We ran r2SCAN on In5C3 (P-3) and found that its volume is 21 Å³/atom.

When Zr₄SnC₂Se (No. 187) is calculated with r2SCAN, the volume is 17 Å³/atom.

We ran MACE-MPA-0+D3(BJ) (machine-learned potential) on MgGeAs₂O₈ (No. 12) and found that its volume is 12 Å³/atom.

We ran r2SCAN+rVV10 on chalcopyrite ZnGeSb2 (I-42d) and found that its volume is 28 Å³/atom.

When Ti3NbCo4 (R-3m) is calculated with BEEF-vdW, the volume is 13 Å³/atom.

We ran PBEsol on Al₂In₃Ga₃N₈ (No. 156) and found that its volume is 13 Å³/atom.

We ran r2SCANh on Ba₂AgBiTi₄O₁₂ (No. 38) and found that its volume is 13 Å³/atom.

When VAuB (No. 63) is calculated with r2SCAN, the volume is 12 Å³/atom.